MgPdRhSn in F-43m by r2SCAN → N(EF) 0.55 per eV per atom
NbSn2 in Fddd, (010)-oriented surface, top layer Sn, then Nb2Sn2 by r2SCAN → tensile surface stress τ averaged over in-plane directions 0.9 N/m
Fr2I6LiY in Fm-3m by r2SCAN+rVV10 shifted to the HSE06 gap → absorption threshold for vertical transitions at α = 10 μm⁻¹ 4.38 eV, α_dir(589 nm) 0.00 per μm, ideal solar cell efficiency η (thickness L = 0.5 μm, direct absorption) 0.0 %
non-crystalline MgSiTiON (19.7 at.% Mg, 18.5 at.% Si, 2.9 at.% Ti, 51.8 at.% O and 7.1 at.% N) by r2SCAN (remark: a learned potential made the glass) → form. energy -2.691 eV/atom
C4Mg3O12Sr in R32 by r2SCAN (remark: signs depend on the cell's orientation) → SHG tensor component d11 1.40 pm/V
Ca2N4ScTa in P2/m by r2SCAN → atomisation energy per atom including spin-orbit effects 5.98 eV/atom
Ga3MnNi2Ti3 in P-62m by r2SCAN → average titanium spin moment with its induced spin polarisation included 0.17 μB, average manganese spin moment with its induced spin polarisation included 0.20 μB, average nickel spin moment with its induced spin polarisation included 0.19 μB
CaF6MnSr in P312 by r2SCAN+U → Mn 3d electron count per atom (filled states) 5.1, occupied Mn 3d band centre relative to the VBM -1.63 eV, F 2p electron count per atom (filled states) 5.8, occupied F 2p band centre relative to the VBM -3.68 eV
MnCuAuZn in F-43m by r2SCAN → mean Bader basin volume V_Bader of Mn 11.9 Å³, mean Bader basin volume V_Bader of Cu 12.6 Å³, mean Bader basin volume V_Bader of Au 20.4 Å³, mean Bader basin volume V_Bader of Zn 12.3 Å³
ordered Sr0.75Ca0.25O in Cmmm, calcium self-interstitial, defect formation energy minimized over growth conditions by r2SCAN with HSE06 band edges (remark: further charges may be stable) → formation energy at the VBM for charge state +2 -2.85 eV, formation energy at the VBM for charge state 0 6.67 eV
CaCs2HgSb2 in Ibam by r2SCAN+rVV10 → energy above the convex hull 35 meV per atom, E_coh 2.41 eV/atom, density 5.33 g/cm^3, formation energy per atom including spin-orbit coupling -0.730 eV/atom
BiSnSbO6 in P-31c by r2SCAN → averaged LO-phonon energy ELO 54 meV
AlFeMnW in F-43m by r2SCAN+rVV10 → density of states within about 0.2 eV of the Fermi energy 0.142 states/eV per atom
Pd5PtSc6 in Immm by r2SCAN → theoretical band-gap energy (incl. SOC) 0.00 eV
stannite Cu2HgSiTe4 in I-42m by HSE06+SOC → Seebeck tensor component Saa at 600 K without doping -302 μV K⁻¹, Seebeck tensor component Saa at 900 K without doping -226 μV K⁻¹, Sc (undoped, 600 K) -103 μV K⁻¹, Sc (undoped, 900 K) -60 μV K⁻¹
La5AgPb3 in P63/mcm by r2SCAN → Δa/a (%) per 1% ΔV/V 0.25, percent change in lattice parameter c per 1% change in volume 0.51
CsFeLuO3 in Cmcm by r2SCAN+U → energy above the convex hull 180 meV per atom, density 6.41 g/cm^3
GaGeLaZn2 in Imm2 by PET-MAD-S 1.6 (machine-learned potential) → Voigt–Reuss–Hill shear modulus 35.34 GPa, Young's modulus E in the Hill approximation 91.03 GPa, Poisson's ratio (Hill) 0.288, polycrystalline longitudinal sound velocity 4.107 km/s, vt (polycrystal) 2.241 km/s, θD^el 276.7 K
B5IMg8N10 in Imma, silicon-for-boron substitution, 8h site at (0, 0.04, 0.65), under the most favorable growth conditions for the defect by r2SCAN with HSE06 band edges → formation energy at the VBM for charge state +1 0.83 eV, formation energy at the VBM for charge state 0 3.09 eV, formation energy at the VBM for charge state -1 6.23 eV
Mg2Pd9Ta in P4/mmm, neutral vacant palladium site (site 3 of 4), 24-atom supercell by r2SCAN+SOC → density of states within about 0.4 eV of the Fermi energy 0.603 states/eV per atom
Bi2Br9Cs2Rb in P321 by r2SCAN+rVV10 shifted to the HSE06 gap → absorption threshold for vertical transitions at α = 1 μm⁻¹ 3.29 eV, theoretical absorption onset relative to the band gap 0.07 eV, absorption threshold for vertical transitions at α = 10 μm⁻¹ 3.57 eV, α_dir(589 nm) 0.00 per μm, ideal solar cell efficiency η (thickness L = 0.5 μm, direct absorption) 2.2 %
BaSr3In3 in R-3m by r2SCAN → volume 39.4 Å^3/atom
CuLa2Ni4P3 in P-4m2 by r2SCAN → intensity reflection coefficient at 450 nm 43 %, intensity reflection coefficient at 550 nm 44 %, intensity reflection coefficient at 633 nm 47 %, intensity reflection coefficient at 650 nm 47 %
tetragonal Ni3P(110) on top of tetragonal AgAlSe2(101) by r2SCAN+rVV10 → minimum distance across the interface d_min 2.35 Å, interfacial dipole -0.19 eV